[r2SCAN with HSE06 band edges] wolframite-type magnesium molybdate, Mg-site Gd (Gd_Mg) (remark: further charges may be stable): emission width at 300 K (hole capture at charge 0) = 0.60 eV
[r2SCAN with HSE06 band edges] SrP₂ (P2₁/c, #14), P-site Ge (Ge_P), Wyckoff 4e, x = 0.43, y = 0.6, z = 0.28: emission width at 300 K (hole capture at charge -1) = 0.26 eV
[r2SCAN with HSE06 band edges] Au2O3 (Fdd2), Cl on O's site, site 8a at 0 0 0.06: emission width at 300 K (hole capture at charge 0) = 0.21 eV
[r2SCAN with HSE06 band edges] SrZn₂(AsO₄)₂ (P2₁/c, #14), O-site F (F_O), Wyckoff 4e, x = 0.42, y = 0.21, z = 0.57: emission width at 300 K (hole capture at charge -1) = 0.68 eV
[r2SCAN with HSE06 band edges] cubic double perovskite barium magnesium tungstate, Ba-site Pr (Pr_Ba) (remark: further charges may be stable): emission width at 300 K (hole capture at charge 0) = 0.66 eV
[r2SCAN+rVV10 with HSE06 band edges] RbKS (Pnma), S vacancy (remark: further charges may be stable): emission width at 300 K (electron capture at charge +2) = 0.39 eV
[r2SCAN with HSE06 band edges] CuNbO₃ (C2/m, #12), Nb antisite on the Cu site (Nb_Cu), on the 4g position, fractional coordinates 0, 0.15, 0 (remark: further charges may be stable): emission width at 300 K (hole capture at charge +2) = 0.39 eV
[r2SCAN with HSE06 band edges] Ruddlesden-Popper Sr2HfO4 (I4/mmm), F on O's site, site 4e at 0 0 0.16 (remark: The perfect crystal gains by a distortion that a defect or a carrier set off in another calculation, so it is probably unstable at 0 K, and these numbers are for the undistorted form): emission width at 300 K (hole capture at charge -1) = 0.60 eV
[r2SCAN+rVV10 with HSE06 band edges] Re₆Se₇I₄ (R3c, #161), vacancy on the I sublattice (V_I), site 6a: 0 0 0.14 (remark: further charges may be stable): emission width at 300 K (electron capture at charge 0) = 0.16 eV
[r2SCAN with HSE06 band edges] Na2HfSi2O7 (P-1), O vacancy, site 2i at 0.32 0.78 0.04: emission width at 300 K (electron capture at charge +1) = 0.86 eV
[r2SCAN with HSE06 band edges] Pb₂(BO₃)Br (P321, #150), Pb-site Pm (Pm_Pb): emission width at 300 K (hole capture at charge 0) = 0.68 eV
[r2SCAN with HSE06 band edges] BiScO₄ (Cmmm, #65), Bi self-interstitial (Biᵢ): emission width at 300 K (electron capture at charge +4) = 0.38 eV
[r2SCAN with HSE06 band edges] GaAl₂As₃ (Cc, #9), As antisite on the Ga site (As_Ga): emission width at 300 K (electron capture at charge +1) = 0.24 eV
[r2SCAN+rVV10 with HSE06 band edges] CsGaSe3 (P21/c), Sb on Se's site, site 4e at 0.05 0.68 0.86 (remark: further charges may be stable): emission width at 300 K (electron capture at charge 0) = 0.55 eV
[r2SCAN with HSE06 band edges] 4H-carborundum, Ni at an interstitial site (Niᵢ) (remark: further charges may be stable): emission width at 300 K (electron capture at charge +1) = 0.39 eV
[r2SCAN+rVV10 with HSE06 band edges] Ba₂AlSbSe₅ (Cmc2₁, #36), vacancy on the Al sublattice (V_Al) (remark: further charges may be stable): emission width at 300 K (electron capture at charge -2) = 0.37 eV